Crystal	Symmetry	System	Theory	Remark	Result
Cu<sub>5</sub>Ga<sub>3</sub>	Cmmm, no. 65	-	r²SCAN	-	mean Bader charge (Cu) -0.09 e; mean Bader charge (Ga) 0.16 e
Sc<sub>3</sub>SeS<sub>3</sub>	I4<sub>1</sub>32, no. 214	-	r²SCAN	metallic, and in good metals electrons carry most of the heat	bulk over shear modulus 1.57; longitudinal sound speed 6.08 km/s; transverse sound speed 3.57 km/s; mean sound speed 3.96 km/s; Debye temperature 426 K; minimum lattice thermal conductivity 0.96 W/(m K)
IrNiSi	P4/nmm, no. 129	-	r²SCAN	-	density of states within about 0.2 eV of the Fermi level 0.769 states/eV per atom
GaAlO<sub>3</sub>	R32, no. 155	substitutional Cr on the Ga site	r2SCAN with HSE06 band edges	further charges may be stable	zero phonon line (electron capture at charge +1) 4.17 eV; relaxation energy (electron capture at charge +1) 1.08 eV; mean phonon energy (electron capture at charge +1) 85 meV; lower bound on the Huang Rhys factor (electron capture at charge +1) 12.8; classical barrier to nonradiative capture (electron capture at charge +1) 2.20 eV; emission peak if radiative (electron capture at charge +1) 3.09 eV
Pb<sub>2</sub>CuO<sub>2</sub>ClBr	I4mm, no. 107	-	GAM	-	density of states within about 0.2 eV of the Fermi level 0.192 states/eV per atom
orthorhombic BiVO<sub>4</sub>	-	p-type carriers	HSE06 with spin–orbit coupling	-	Seebeck coefficient at 600 K (doping 1e+18 per cm³) 737 μV/K; Seebeck coefficient at 600 K (doping 1e+19 per cm³) 538 μV/K; Seebeck coefficient at 600 K (doping 1e+20 per cm³) 342 μV/K; Seebeck coefficient at 600 K (doping 1e+21 per cm³) 156 μV/K
Ta<sub>5</sub>Cu	Cmmm, no. 65	-	r²SCAN	-	states at the Fermi level per eV per atom of its element (Ta 5d) 0.98; states at the Fermi level per eV per atom of its element (Cu 3d) 0.23
Sr2Mn2OTe2F2	I4/mmm	-0.5% uniaxial strain along [110]	HSE06	-	lowest optical phonon at the zone centre (negative if imaginary) 71.33 cm⁻¹
C<sub>12</sub>H<sub>8</sub>Cl<sub>2</sub>CoN<sub>4</sub>	Fdd2, no. 43	-	r2SCAN+rVV10	-	site moments (Co) 2.54 μB; site moments (Cl) 0.10 μB
HfTi4Nb	P21/m	-	r²SCAN	-	net moment 0.00 μB/atom
SrCaAu<sub>2</sub>Al<sub>2</sub>	P-3m1, no. 164	-	r²SCAN	-	nearest neighbours (Au–Al) 2.62 Å; nearest neighbours (Ca–Al) 3.14 Å; nearest neighbours (Sr–Au) 3.46 Å
YSeCl	Pmmn, no. 59	-	r2SCAN+rVV10 shifted to the HSE06 gap	-	refractive index at long wavelengths 2.17; electronic permittivity 4.70; refractive index at 589 nm 2.28; birefringence at long wavelengths 0.236; birefringence at 589 nm 0.311; Abbe number 14
SrPt4ZnSb	R-3	-	r²SCAN	-	colour CIELAB (L*) 82; colour CIELAB (a*) -3; colour CIELAB (b*) 5; colour CIELAB (C*) 6
Sc<sub>3</sub>Cu<sub>8</sub>Zn	R3m, no. 160	-	r²SCAN	-	unscreened plasma energy of free electrons 3.53 eV; least unscreened plasma energy over polarisations 3.40 eV; lowest plasmon 12.28 eV; plasmonic quality −ε1/ε2 at 633 nm 0.24; sunlight absorbed by an opaque piece 36 %; daylight through a 10 nm film 27 %
CuMg2GaS4	I-42m	-	r²SCAN	signs depend on the cell's orientation	second-harmonic coefficient (d14) 2.13 pm/V
Rb3GaF6	P21/c	-	r²SCAN	-	theoretical least direct gap 6.94 eV